Simulation summary

SrCaCd2 (space group Fm-3m) (on the lattice of SrCaAg2) was studied in LDA, where its calculated band gap equals 0.0 eV.